First-principles data

| compound | symmetry | functional | remark | result |
|---|---|---|---|---|
| LiVPO4 | Pnma, orthorhombic | r2SCAN+U | - | conventional cell volume 292.0 Å³; number of atoms in the cell 28 |
| SrLaCuIn | F-43m, cubic | PET-MAD-S 1.6 (machine-learned potential) | - | conventional cell volume (16 atoms) 455.4 Å³ |
| CaZn3O4 | R3m, rhombohedral | SevenNet-l3i5 (machine-learned potential) | - | conventional cell volume (hexagonal axes, 24 atoms) 327.6 Å³ |
| BiSb3V4O16 | P2, monoclinic | MACE-MPA-0 (machine-learned potential) | - | conventional cell volume 333.6 Å³; number of formula units Z 1 |
| BaCdTe2 | I-4m2 | PBEsol | - | conventional cell volume (8 atoms) 276.7 Å³; volume per atom 34.58 Å³ |
| GdRh2Si2 | I4/mmm, tetragonal | vdW-DF2 | - | conventional cell volume (Z = 2) 178.7 Å³ |
| LaAuSn | P63mc, hexagonal | SevenNet-l3i5 (machine-learned potential) | - | conventional cell volume (6 atoms) 159.9 Å³ |
| Al2NP | P-6m2, hexagonal | PBE+D3(BJ) | - | conventional cell volume (4 atoms) 63.76 Å³ |
| CsRbTlSb | Imm2, orthorhombic | r2SCAN | - | conventional cell volume 351.3 Å³; number of atoms in the cell 8 |
| SO4 | C2/c, monoclinic | rVV10 | doubtful | conventional cell volume 282.2 Å³; number of formula units Z 4; volume per atom 14.11 Å³ |
| Na2Al2S3Se | C2, monoclinic | MACE-MPA-0+D3(BJ) (machine-learned potential) | - | conventional cell volume 360.6 Å³; number of formula units Z 2 |
| TiNiIrSn | I-4m2, tetragonal | r2SCAN | - | conventional cell volume 120.9 Å³; number of formula units Z 2 |